At the GGA-PBEsol level, CuGaOS (space group #14) shows a unit cell volume of 266.4 Å³ and a number of atoms in the cell of 16.
At the MACE-MPA-0 (machine-learned potential) level, Au4NiCd (space group #123) shows a unit cell volume (6 atoms) of 103.7 Å³ and a volume per atom of 17.28 Å³.
According to r²SCAN+rVV10, Li2CoO2 (space group #119) has a unit cell volume of 382.8 Å³ and a number of atoms in the cell of 40.
According to r²SCAN, thorium nitride fluoride (space group #166) has a unit cell volume (hexagonal axes, Z = 6) of 282.8 Å³.
According to GGA-PBEsol, rock salt titanium monoxide has a unit cell volume of 75.36 Å³, a number of formula units Z of 4 and a volume per atom of 9.420 Å³.
At the r²SCAN+rVV10 level, CsSc12Si2Te12 (space group P2/m) shows a unit cell volume of 1436 Å³, a number of formula units Z of 2 and a volume per atom of 26.60 Å³.
At the HSE06 level, Bi3O4Br (space group #123) shows a unit cell volume (8 atoms) of 145.0 Å³ and a volume per atom of 18.12 Å³.
According to r²SCAN+U, LaCu3Mn4O12 (space group #204) has a unit cell volume of 392.0 Å³ and a number of atoms in the cell of 40.
According to r²SCAN, Li2BaMgN2 (space group #115) has a unit cell volume (Z = 1) of 91.86 Å³ and a volume per atom of 15.31 Å³.
According to PET-OMat-S (machine-learned potential), spinel cobalt(II,III) oxide has a unit cell volume of 539.1 Å³ and a number of atoms in the cell of 56.
According to r²SCAN, CaScPt2Zn (space group I-4m2) has a unit cell volume (10 atoms) of 201.4 Å³.
According to r²SCAN+rVV10, MgSn2Sb2 (space group #36) has a unit cell volume of 569.4 Å³, a number of atoms in the cell of 20 and a volume per atom of 28.47 Å³.
According to GGA-PBEsol, Au7Ag2In2 (space group #12) has a unit cell volume (Z = 2) of 415.2 Å³.
At the PBE+U level, Ba5Mn2BiO10 (space group #139) shows a unit cell volume of 591.5 Å³ and a number of formula units Z of 2.
At the r²SCAN level, Y2PdPt (space group Pmn21) shows a unit cell volume (Z = 2) of 177.0 Å³.
At the GGA-PBEsol level, RbInBr6 (space group #1) shows a unit cell volume of 312.5 Å³ and a number of atoms in the cell of 8.